Calculated properties

| Compound | Space group | Case | Functional | Remark | Surface formation energy [J m-2] |
|---|---|---|---|---|---|
| orthorhombic CsMoTcO7 | Pnnm, orthorhombic | (101) surface plane | r2SCAN+U+rVV10 | perhaps lowered by a distortion | 0.38 |
| AlICl2 | C2/m | (20-1) surface | r2SCAN+rVV10 | - | 0.12 |
| CuAlS2 | P-42c | (102) surface | DFT (r2SCAN) | - | 0.74 |
| rhombohedral KGdS2 | R-3m, rhombohedral | (11-20) surface plane, film thickness 8.1 Å | DFT (r2SCAN) | doubtful: it includes the strain energy of another functional's geometry | 0.74 |